First-principles data

ordered CdSiAs₀.₅P₁.₅(210) slab (space group C2, no. 5) / r2SCAN / E_surf 0.78 J/m^2
TiCuSn4 (space group P4/mcc), (101) surface, 4.2 Å film / PBEsol / E_surf 0.77 J/m^2
P₂S₃(001) slab (space group Pnma, no. 62) / r2SCAN+rVV10 (remark: perhaps lowered by a distortion) / E_surf 0.23 J/m^2
TlI₃(101̄4) slab (space group P3̄c1, no. 165) / r2SCAN+rVV10 / E_surf 0.24 J/m^2
Mg3ZnGa3 (space group C2/m), (010) surface / r2SCAN / E_surf 0.86 J/m^2
InGa₂As₃(010) slab (space group Cc, no. 9), InGaAs termination above As / r2SCAN+rVV10 / E_surf 0.78 J/m^2
TiAl₂(118) slab (space group I4₁/amd, no. 141) / r2SCAN / E_surf 1.76 J/m^2
Mg₂CoRh₅B₂(110) slab (space group P4/mbm, no. 127), a half layer of Co termination above MgRh₂ / r2SCAN / E_surf 2.09 J/m^2
HoScB4 (space group P6/mmm), (10-12) surface / r2SCAN / E_surf 2.16 J/m^2
schafarzikite-type MnSb₂O₄(100) slab, SbO₂ termination above Sb / r2SCAN+U / E_surf 0.42 J/m^2
monoclinic CrS(110) slab / r2SCAN / E_surf 0.61 J/m^2
AgBS₂(001) slab (space group C2/c, no. 15), d_slab = 4.6 Å / LDA (remark: doubtful: it includes the strain energy of another functional's geometry) / E_surf 0.51 J/m^2
ordered Mg₀.₂₅Zn₀.₇₅O(100) slab (space group I4/mmm, no. 139), d_slab = 4.3 Å / r2SCAN+D4 / E_surf 1.06 J/m^2
ScAsS (space group P4/nmm), (100) surface, 9.1 Å film / LDA (remark: doubtful: it includes the strain energy of another functional's geometry) / E_surf 1.17 J/m^2
A15 V₃Sb(100) slab, a half layer of V termination above V₂Sb / r2SCAN / E_surf 2.23 J/m^2
HgCd₂Te₃(310) slab (space group Cmc2₁, no. 36) / r2SCAN+rVV10 / E_surf 0.29 J/m^2